Calculated properties

* HfZrTi2O8 in C222: SevenNet-l3i5+D3(BJ) (machine-learned potential) volume of the unit cell 310.4 Å³, number of formula units Z 2
* NbS2 in R-3m: r2SCAN+rVV10 volume of the unit cell (hexagonal axes) 181.1 Å³, number of atoms in the cell 9, volume per atom 20.12 Å³
* Cd4P2I3 in Pbca: PBE0 volume of the unit cell (72 atoms) 2129 Å³, volume per atom 29.57 Å³
* ZnSnO3 in C2/m: PBEsol volume of the unit cell 244.3 Å³, number of formula units Z 4
* Na4Ga3Ge in Pmm2: SevenNet-0 (machine-learned potential) volume of the unit cell 219.2 Å³, number of formula units Z 1, volume per atom 27.40 Å³
* Cu3Te2 in P4mm: HSEsol+SOC volume of the unit cell (5 atoms) 95.39 Å³
* Cu3AgGa2Al2Te8 in C2: PBEsol volume of the unit cell 881.6 Å³, number of formula units Z 2
* RuPd3 in Pm-3m: MACE-MPA-0 (machine-learned potential) volume of the unit cell (4 atoms) 59.58 Å³